Within r2SCAN+rVV10, K₂PdBr₆ (space group Fm-3m, no. 225) is found to have a unit cell volume (36 atoms) of 1056 Å³. Within PBEsol, Cd₃MgO (space group Pm-3m, no. 221) is found to have a unit-cell volume of 99.01 Å³ and a number of atoms in the cell of 5. Within LDA, Sn3N4 (space group I-43d) is found to have a volume of the conventional unit cell of 401.0 Å³ and a number of formula units Z of 4. Within HSE06, CdZn₂HgSe₃Te (space group Cm, no. 8) is found to have a unit cell volume of 439.9 Å³, a number of formula units Z of 2 and a volume per atom of 27.49 Å³. Within PET-OMat-S (machine-learned potential), Cr₃N (space group P6₃22, no. 182) is found to have a cell volume V (8 atoms) of 80.63 Å³ and a volume per atom of 10.08 Å³. Within HSE06+D3, In₂GeTe (space group I-42d, no. 122) is found to have a volume of the unit cell (Z = 4) of 500.0 Å³. Within r2SCAN+rVV10, Ti4Au3TlC2 (space group P-6m2) is found to have a conventional cell volume (Z = 1) of 151.3 Å³. clinopyroxene MnGeO₃ was studied in r2SCAN+U, where its volume of the conventional unit cell equals 476.8 Å³ and its number of formula units Z equals 8. Within r2SCAN, RbTa₈C₄Se₈ (space group P3m1, no. 156) is found to have a conventional cell volume (21 atoms) of 448.4 Å³. Within rev-vdW-DF2, TiSiC₂ (space group R3m, no. 160) is found to have a volume of the conventional unit cell (hexagonal axes, Z = 6) of 260.4 Å³. CuAu₃I₄ (space group P-43m, no. 215) was studied in PET-OMAD-S+D3(BJ) (machine-learned potential), where its volume of the unit cell equals 237.3 Å³, its number of atoms in the cell equals 8 and its volume per atom equals 29.66 Å³. Lu₂TiO₅ (space group Cmcm, no. 63) was studied in r2SCAN, where its volume of the conventional unit cell (32 atoms) equals 447.0 Å³ and its volume per atom equals 13.97 Å³. Within PBEsol, Ni₂NF (space group R3m, no. 160) is found to have a unit cell volume (hexagonal axes) of 132.0 Å³ and a number of atoms in the cell of 12. Ag₃ScO₃ (space group P-1, no. 2) was studied in r2SCAN, where its cell volume (42 atoms) equals 594.7 Å³. AcSnN (space group P2₁/c, no. 14) was studied in r2SCAN+rVV10, where its volume of the unit cell equals 288.8 Å³ and its number of formula units Z equals 4. Within r2SCAN, Al₂B₄As₃P₃ (space group Cm, no. 8) is found to have a volume of the conventional unit cell (Z = 2) of 371.7 Å³ and a volume per atom of 15.49 Å³. Within r2SCAN+U, Th2S3-type Ti₂O₃ (space group Pnma, no. 62) is found to have a conventional cell volume (20 atoms) of 184.8 Å³. LaCu (space group P6₃/mmc, no. 194) was studied in HSEsol, where its volume of the conventional unit cell equals 99.99 Å³, its number of atoms in the cell equals 4 and its volume per atom equals 25.00 Å³. YRu₂Zn₃ (space group P6/mmm, no. 191) was studied in PET-OMat-S (machine-learned potential), where its unit-cell volume (6 atoms) equals 101.3 Å³ and its volume per atom equals 16.89 Å³. Zr3Co3Ge2Si (space group P-6) was studied in PBEsol, where its volume of the conventional unit cell (9 atoms) equals 133.2 Å³. ZrTiPt (space group Imma, no. 74) was studied in PBEsol, where its volume of the unit cell (Z = 4) equals 208.8 Å³. Within rigid-ion Morse (force field), MgZn₃O₄ (space group P3m1, no. 156) is found to have a unit cell volume of 187.8 Å³ and a number of formula units Z of 2. CsIBr2 (space group P63/mmc) was studied in SevenNet-l3i5 (machine-learned potential), where its unit cell volume equals 505.7 Å³ and its number of atoms in the cell equals 8. Within r2SCANh, HgTa4O11 (space group Ima2) is found to have a unit cell volume (64 atoms) of 793.6 Å³.